Computed values

1. Ba4AgF10 (space group R-3m, #166): r2SCAN shifted to the HSE06 gap ordinary-ray index of refraction at a wavelength of 589 nm 1.86, c-axis refractive index at 589 nm 1.60